{"compound": "Cr4AgHgSe8", "space_group": "F-43m, cubic", "method": "TPSS", "remark": "another spin order may be lower", "net magnetic moment [μB/formula unit]": 11.19}
{"compound": "Y2BiI", "space_group": "R-3m", "method": "DFT-r2SCAN", "magnetic moment [μB per formula unit]": 0.00}
{"compound": "Pd5Te4", "space_group": "P21/c", "method": "r2SCAN+rVV10", "magnetic moment per formula unit [μB]": 0.00}
{"compound": "AuPO3", "space_group": "P21/c, monoclinic", "method": "DFT-r2SCAN", "total spin moment [μB per formula unit]": 0.00}